[BEEF-vdW] tetragonal Nb-Pd-Au compound Nb5Pd4Au in P4/mmm, (110)-oriented surface, 7.9-Å-thick slab: N(E) within ~0.2 eV of E_F = 1.037 states/eV per atom
[HSE06 + spin-orbit coupling] Ba3SrTa2O9 in P-3m1, electrons: Seebeck coefficient (1e+18 cm⁻³ doping, 600 K) = -683 uV/K, Seebeck coefficient (1e+19 cm⁻³ doping, 600 K) = -486 uV/K, Seebeck coefficient (1e+20 cm⁻³ doping, 600 K) = -298 uV/K, Seebeck coefficient (1e+21 cm⁻³ doping, 600 K) = -134 uV/K
[r²SCAN+U] monoclinic Ba6La2Co4O15 (barium lanthanum cobalt oxide) in Cc: 5p orbital population per Ba atom (occupied states) = 5.9, mean energy of the filled barium 5p states measured from the valence band edge = -11.33 eV, 5d orbital population per La atom (occupied states) = 1.2, mean energy of the filled lanthanum 5d states measured from the valence band edge = -2.73 eV, 4f orbital population per La atom (occupied states) = 0.2, mean energy of the filled lanthanum 4f states measured from the valence band edge = -1.78 eV
[MACE-MPA-0 (machine-learned potential)] Cd5SSeTe3 in R3m: lowest ω_opt(Γ) (< 0 if imaginary) = 20.63 cm-1
[r2SCAN] monoclinic Ca2BiIrO6 (calcium bismuth iridium oxide) in P21/c: V_zz(Ca) = -2.94 ×10²¹ V/m², asymmetry parameter of the electric field gradient at Ca = 0.65, Ca quadrupolar coupling magnitude = 2.90 MHz, highest ν_NQR(Ca) = 0.593 MHz, V_zz(Bi) = 8.50 ×10²¹ V/m², asymmetry parameter of the electric field gradient at Bi = 0.64
[r²SCAN+rVV10] Al19.9Si12.7Y4.9O62.5 glass (remark: a learned potential made the glass): dens. = 3.13 g/cm³
[PET-OMat-S+D3(BJ) (machine-learned potential)] monoclinic In3PAsSb in Pm, substitutional S impurity at the As site (SAs) (site 1 of 2), on 1 of 4 sublattice sites: ΔE_sub = -0.62 eV
[r2SCAN] orthorhombic Mn3B2N in Cmmm: mass per unit volume = 6.29 g/cm³, E_compound − E_competing phases = 149 meV per atom, atomisation energy per atom = 4.94 eV/atom, density of states at the Fermi level = 0.31 per eV per atom
[EAM (force field)] tetragonal Co-Pd-Ni compound Co3PdNi2 in P4/mmm, (101)-oriented surface, 7.3-Å-thick slab: surface energy γ = 2.01 J m-2
[HSE06] tetragonal CaAgSF in P4/nmm: theoretical band gap = 2.32 eV
[r2SCAN] hexagonal YPdP (yttrium palladium phosphide) in P63/mmc, +3% biaxial strain parallel to (0001), zero out-of-plane strain: lowest ω_opt(Γ) (< 0 if imaginary) = 55.37 cm-1
[PBEsol] monoclinic SrS2 (strontium sulfide) in C2/c: lowest ω_opt(Γ) (< 0 if imaginary) = 92.73 cm-1
[r²SCAN shifted to the HSE06 gap] triclinic Sc4Zr3O12 (scandium zirconium oxide) in P-1: static index of refraction (electronic only) = 2.05, ε_∞ = 4.22, n(589 nm) = 2.09, static electronic birefringence = 0.033, birefringence at 589 nm = 0.036, Abbe coefficient = 40
[r²SCAN+U] monoclinic CoMnV4O12 (cobalt manganese vanadium oxide) in C2/m: G-modulus = 41 GPa, tensile modulus = 103 GPa
[r²SCAN+rVV10] La24.7Zr12.7O62.5 glass (remark: a learned potential made the glass; this method failed its lab check; its conductivities tend to be low): κ_AF at 600 K = 0.864 W m⁻¹ K⁻¹
[r2SCAN] cubic Mo-In compound MoIn4 in Im-3m: V_zz(Mo) = 0.00 ×10²¹ V/m², V_zz(In) = -34.1 ×10²¹ V/m², asymmetry parameter of the electric field gradient at In = 0.00, In quadrupolar coupling magnitude = 636 MHz, highest ν_NQR(In) = 106 MHz
[r²SCAN+rVV10] orthorhombic C6H5BrN2O2 in Pna21: H–N nearest-neighbor distance = 1.01 Å, C–H nearest-neighbor distance = 1.08 Å, O–N nearest-neighbor distance = 1.23 Å, C–N nearest-neighbor distance = 1.36 Å, shortest C–C bond length = 1.37 Å, C–Br nearest-neighbor distance = 1.89 Å
[r²SCAN+rVV10] monoclinic Ta5Te8 (tantalum telluride) in C2/m: Ta 5d PDOS at E_F (states/eV/Ta atom) = 0.73, Te 5s PDOS at E_F (states/eV/Te atom) = 0.005, Te 5p PDOS at E_F (states/eV/Te atom) = 0.12
[r2SCAN] monoclinic Na3AgZr2Se6 (sodium silver zirconium selenide) in C2/m: valence-band hole effective mass at an angle of 9° to a = 0.46 m_e, m_h* along b = 0.57 m_e, m* of holes at 9° from the normal to (001) = 1.5 m_e
[r²SCAN+rVV10] monoclinic Ni2ZrTe3 (nickel zirconium telluride) in P21/m (remark: the magnetic order is undecided): magnetic moment = 0.13 μB/atom
[r²SCAN+rVV10 with HSE06 band edges] rhombohedral Mg4TeSe3 in R3m, Se self-interstitial (Se_i), at the defect's most favorable μ limit (remark: further charges may be stable): formation energy at the VBM for charge state 0 = 2.19 eV, formation energy at the VBM for charge state -1 = 4.18 eV, formation energy at the VBM for charge state -2 = 6.23 eV
[r2SCAN] WFePt2 in P4/mmm: theoretical band gap = 0.00 eV
[r²SCAN+rVV10] β-Ag2HgI4: average on-site harmonic force constant for silver = 40 N/m, average on-site harmonic force constant for mercury = 64 N/m, average on-site harmonic force constant for iodine = 63 N/m
[r²SCAN + spin-orbit coupling] tetragonal Co-Ni-Rh compound Co2NiRh in I-4m2: orbital moment per Ni atom (M ∥ c) = 0.037 Bohr magnetons, orbital moment of Ni for a-axis magnetisation = 0.040 Bohr magnetons